* Y2ScSb2 in P4/mbm: r2SCAN meta-GGA average yttrium spin moment with its induced spin polarisation included 0.26 μ_B, average scandium spin moment with its induced spin polarisation included 0.39 μ_B
* Pd3Pt in P-6m2: r2SCAN meta-GGA average platinum spin moment with its induced spin polarisation included 0.36 μ_B
* Ba3NiIr2O9 in P63/mmc: r2SCAN meta-GGA average nickel spin moment with its induced spin polarisation included 1.99 μ_B, average iridium spin moment with its induced spin polarisation included 1.99 μ_B
* SrWF6 in P-1: r²SCAN+U average tungsten spin moment with its induced spin polarisation included 2 μ_B
* BiNiIn2S6 in P21/m: r2SCAN meta-GGA (remark: The state that began with all its spins parallel has lost its moments, and lies 27 meV per spin above this order in r2SCAN+rVV10, which is far less than parallel spins do in the model. So its spins don't follow the model, and none of these values can be relied on) average nickel spin moment with its induced spin polarisation included 0.44 μ_B
* CrRe2O8 in C2/m: r2SCAN meta-GGA average chromium spin moment with its induced spin polarisation included 3.83 μ_B
* SnMo(PO4)2 in C2/m: r²SCAN+U average molybdenum spin moment with its induced spin polarisation included 2 μ_B
* cubic GdAlO3: r2SCAN meta-GGA average gadolinium spin moment with its induced spin polarisation included 7 μ_B
* Sr2FeTaO6 in P2_1/c: r²SCAN+U average iron spin moment with its induced spin polarisation included 5 μ_B
* PbNiF6 in R-3: r²SCAN+U average nickel spin moment with its induced spin polarisation included 2 μ_B
* Sm3NiAlS7 in P63: r2SCAN meta-GGA average nickel spin moment with its induced spin polarisation included 1.92 μ_B
* K2MnSe2 in Ibam: r2SCAN meta-GGA average manganese spin moment with its induced spin polarisation included 4.85 μ_B